Calculated properties

| Formula | Space group | Functional | States at the Fermi level [per eV per atom] |
|---|---|---|---|
| LiSnN | C2/m | r2SCAN+rVV10 | 0.034 |
| Ba2Pd2In | C2/c | r²SCAN | 0.31 |
| YCuBN | P4/nmm | r²SCAN | 0.29 |
| Hf3NiAl3Ge2 | P-62m | r²SCAN | 0.40 |
| Y4Zn2InAl | R-3m | r²SCAN | 0.56 |
| Ca5RhPd2 | Pbam | r²SCAN | 0.48 |
| LaRhIr2Ga4 | R-3m | r²SCAN | 0.36 |
| Y3FeB7 | Cmcm | r²SCAN | 0.18 |
| InGa14Bi | Amm2 | r²SCAN | 0.40 |
| TiTa3W4 | Immm | r²SCAN | 0.92 |
| YbRh6As4 | P-6m2 | r²SCAN | 0.74 |
| V13Rh3 | Amm2 | r²SCAN | 0.67 |
| SrPtZn11 | C2/m | r²SCAN | 0.33 |
| YOs2Si2 | I4/mmm | r²SCAN | 0.52 |
| CeSbN | P4/nmm | r²SCAN | 0.47 |
| LaIr2P | P6_222 | r²SCAN | 0.25 |